[r2SCAN+rVV10] Ge3Se2I2 (space group C2/m): electric field gradient Vzz at Se = -4.51 ×10²¹ V/m², η of the EFG at Se = 0.37, electric field gradient Vzz at I = 14.5 ×10²¹ V/m², η of the EFG at I = 0.42, absolute value of eQV_zz/h at the iodine nucleus = 241 MHz, highest ν_NQR(I) = 69.8 MHz
[r2SCAN] Sc3Sn (space group Pmmn): electric field gradient Vzz at Sn = 4.59 ×10²¹ V/m², η of the EFG at Sn = 0.59
[r2SCAN] Mg2TiIn4 (space group I4/mmm): electric field gradient Vzz at Mg = -1.37 ×10²¹ V/m², η of the EFG at Mg = 0.32, absolute value of eQV_zz/h at the magnesium nucleus = 6.62 MHz, highest ν_NQR(Mg) = 1.95 MHz, electric field gradient Vzz at Ti = 0.39 ×10²¹ V/m², η of the EFG at Ti = 0.00
[r2SCAN] VNi4Ru (space group Cmcm): electric field gradient Vzz at V = -0.62 ×10²¹ V/m², η of the EFG at V = 0.30, absolute value of eQV_zz/h at the vanadium nucleus = 0.780 MHz, highest ν_NQR(V) = 0.166 MHz, electric field gradient Vzz at Ru = 3.82 ×10²¹ V/m², η of the EFG at Ru = 0.19
[r2SCAN] ScCrRh2 (space group P4/mmm): electric field gradient Vzz at Sc = 0.04 ×10²¹ V/m², electric field gradient Vzz at Cr = -0.31 ×10²¹ V/m², η of the EFG at Cr = 0.00, absolute value of eQV_zz/h at the chromium nucleus = 1.14 MHz, highest ν_NQR(Cr) = 0.568 MHz, electric field gradient Vzz at Rh = -6.07 ×10²¹ V/m²
[r2SCAN+rVV10] Ba3InSb3 (space group Cmce): electric field gradient Vzz at In = -4.01 ×10²¹ V/m², η of the EFG at In = 0.69, absolute value of eQV_zz/h at the indium nucleus = 74.9 MHz, highest ν_NQR(In) = 12.0 MHz
[r2SCAN+rVV10] BaSrMgP2 (space group Cmc2_1): electric field gradient Vzz at Ba = 11.2 ×10²¹ V/m², η of the EFG at Ba = 0.62, absolute value of eQV_zz/h at the barium nucleus = 63.7 MHz, highest ν_NQR(Ba) = 33.8 MHz, electric field gradient Vzz at Sr = 5.01 ×10²¹ V/m², η of the EFG at Sr = 0.07
[r2SCAN] Ca2Pt4GaSn3 (space group P-4m2): electric field gradient Vzz at Ca = 0.94 ×10²¹ V/m², η of the EFG at Ca = 0.12, absolute value of eQV_zz/h at the calcium nucleus = 0.927 MHz, highest ν_NQR(Ca) = 0.198 MHz, electric field gradient Vzz at Ga = -2.40 ×10²¹ V/m², η of the EFG at Ga = 0.00
[r2SCAN] YNb2O6 (space group C2/m): electric field gradient Vzz at Y = 11.2 ×10²¹ V/m², η of the EFG at Y = 0.54, electric field gradient Vzz at Nb = 6.23 ×10²¹ V/m², η of the EFG at Nb = 0.35, absolute value of eQV_zz/h at the niobium nucleus = 48.2 MHz, highest ν_NQR(Nb) = 7.95 MHz
[r2SCAN+rVV10] Sr2GaN (space group Pnma): electric field gradient Vzz at Ga = -13.2 ×10²¹ V/m², η of the EFG at Ga = 0.29, absolute value of eQV_zz/h at the gallium nucleus = 54.8 MHz, highest ν_NQR(Ga) = 27.8 MHz, electric field gradient Vzz at N = 2.18 ×10²¹ V/m², η of the EFG at N = 0.31
[r2SCAN] Y8Ge3PS4 (space group R-3m): electric field gradient Vzz at Ge = 0.61 ×10²¹ V/m², η of the EFG at Ge = 0.32, absolute value of eQV_zz/h at the germanium nucleus = 2.89 MHz, highest ν_NQR(Ge) = 0.477 MHz, electric field gradient Vzz at P = 1.04 ×10²¹ V/m², η of the EFG at P = 0.00
[r2SCAN+rVV10] CrSe2 (space group P6_3/mmc): electric field gradient Vzz at Cr = -4.32 ×10²¹ V/m², η of the EFG at Cr = 0.71, absolute value of eQV_zz/h at the chromium nucleus = 15.7 MHz, highest ν_NQR(Cr) = 8.47 MHz, electric field gradient Vzz at Se = -12.3 ×10²¹ V/m², η of the EFG at Se = 0.15